At the DFT (LDA) level, K2InTlI6 (R3, No. 146) shows a CBM effective mass of 0.51 m_e.

According to r²SCAN+rVV10, TlInSnBr6 (P312) has a CBM effective mass of 0.78 m_e.

According to r²SCAN+D3(BJ), a 2D sheet of ordered In0.75Ga0.25Se (Cm, No. 8) (1-layer slab) has a CBM effective mass of 0.19 m_e.

At the DFT-r2SCAN level, K2NaNbO4 (I-4, No. 82) shows a CBM effective mass of 0.69 m_e.

According to SOGGA, CdHg3Zn4S8 (P3m1, No. 156) has a CBM effective mass of 0.07 m_e.

According to r²SCAN-L, Cd4AsPAt2 (I-4, No. 82) has a CBM effective mass of 0.08 m_e.

According to DFT-r2SCAN, InGa4As4Sb (Cm, No. 8) has a CBM effective mass of 0.03 m_e.

According to DFT-HSE06, K2Na2MgZn3P4 (Fmm2, No. 42) has a CBM effective mass of 0.17 m_e.

According to DFT-r2SCAN, AgPdRhF6 (P4_2nm, No. 102) has a CBM effective mass of 6.30 m_e.

At the DFT-r2SCAN level, Ba2Pb2YCu3O8 (P222_1, No. 17) shows a CBM effective mass of 0.95 m_e.

According to DFT-r2SCAN, alpha-BeI2 (Ibam) has a CBM effective mass of 0.88 m_e.

At the r²SCAN+rVV10 level, C8H11Cl2CuN2 (P-1, No. 2) shows a CBM effective mass of 8.10 m_e.

According to DFT-r2SCAN, Ba2CaTc2N6 (C2/m, No. 12) has a CBM effective mass of 1.30 m_e.

According to DFT-r2SCAN, BaZrN2 (P4/nmm, No. 129) has a CBM effective mass of 0.34 m_e.

At the rVV10 level, C6N6O3 (P21) (+2.25% biaxial strain in the (001) plane) (remark: doubtful: the cell isn't fully relaxed) shows a CBM effective mass of 2.63 m_e.

According to r²SCAN+rVV10, PaO2Br (Cmcm, No. 63) has a CBM effective mass of 16.00 m_e.

At the r²SCAN+rVV10 level, Cs2SnBr2F4 (I4/mmm, No. 139) shows a CBM effective mass of 0.55 m_e.

At the DFT-r2SCAN level, Ba3Sc2O5F2 (I4/mmm, No. 139) shows a CBM effective mass of 0.74 m_e.

At the DFT (LDA) level, NaAg3ZrSe4 (P-43m, No. 215) shows a CBM effective mass of 0.25 m_e.

According to DFT-r2SCAN, ordered PbSe0.2Te0.8 (C2/m, No. 12) (remark: doubtful) has a CBM effective mass of 0.16 m_e.

At the rVV10 level, C4H4I2ZnN2 (C2/c, No. 15) (using the C4H4I2HgN2 cell parameters) shows a CBM effective mass of 2.42 m_e.

At the DFT-r2SCAN level, KNa3Cd4F12 (Im-3) shows a CBM effective mass of 0.51 m_e.

According to DFT-PBEsol, Ca2GaNbO6 (I4/m, No. 87) (remark: doubtful) has a CBM effective mass of 2.26 m_e.

According to r²SCAN+rVV10, Ag2HgGeSe2S2 (C2, No. 5) has a CBM effective mass of 0.14 m_e.

According to HISS+SOC, MgCdZn2Se2S2 (Cm) has a CBM effective mass of 0.19 m_e.

At the vdW-DF-cx level, LiAg4Br5 (I4/m) shows a CBM effective mass of 0.22 m_e.

According to DFT-HSE06, MgSc2ZrO6 (R3) has a CBM effective mass of 1.84 m_e.

According to PBEsol+SOC, zinc carbodiimide (P6_3/mmc, No. 194) has a CBM effective mass of 0.46 m_e.

According to DFT-r2SCAN, K2Ag4S3 (C2/m, No. 12) has a CBM effective mass of 0.34 m_e.

According to r²SCAN+rVV10, TlAg2InBr6 (R3, No. 146) has a CBM effective mass of 1.00 m_e.

At the rMS-RPBEl level, rhombohedral double perovskite Ba2BiSbO6 shows a CBM effective mass of 0.34 m_e.

At the r²SCAN+rVV10 level, Rb2LaPuSe4 (P2/m, No. 10) shows a CBM effective mass of 11.00 m_e.